First-principles data

Formula & Space group & Method & DOS at EF [per eV per atom] \\
\hline
AlCu2Mg3La2 & Cm & r²SCAN & 0.64 \\
Ga12CuMg3 & P4/mmm & r²SCAN & 0.35 \\
Sn2CoMg8 & C2/m & r²SCAN & 0.39 \\
TiTaFe2 & P4/mmm & r²SCAN & 0.54 \\
ScLa2Ca & P4/mmm & r²SCAN & 1.18 \\
Al3AuIr2Hf3 & P-62m & r²SCAN & 0.17 \\
ordered Cu3Ge0.25Si0.75 & P4/mmm & r²SCAN & 0.26 \\
Ti3O & Cmmm & r²SCAN & 0.51 \\